RbLiZn₂O₃ in #136; DFT (r2SCAN); effective mass of electrons 0.35 m₀
C10H12P2O4 in P-1, at 2 GPa; DFT (LDA); effective mass of electrons 1.40 m₀
ordered Hg₀.₅Zn₀.₅S in #115; DFT (r2SCAN); effective mass of electrons 0.12 m₀
C13H10BrN3O3 in P-1; r2SCAN+rVV10; effective mass of electrons 6.30 m₀
LaPuH₅ in #9; DFT (r2SCAN); effective mass of electrons 3.20 m₀
AgCrTiS₄ in #10; DFT (r2SCAN); effective mass of electrons 0.63 m₀
C₅H₅N₅O₅ in #15; r2SCAN+rVV10; effective mass of electrons 3.30 m₀
T-La₂CuO₄ in #139; DFT (r2SCAN); effective mass of electrons 1.60 m₀
S in P3221, at 1.5 GPa; HSE06+D3; effective mass of electrons 0.70 m₀
Sr₂SiO₄ in #70; DFT (PBEsol); effective mass of electrons 0.42 m₀
Ag₂SbAlSe₄ in #82; BEEF-vdW; effective mass of electrons 0.84 m₀
MgZn5O6 in C222; DFT (PBEsol) (remark: doubtful: the pseudopotential, basis or grid may have caused an error); effective mass of electrons 0.18 m₀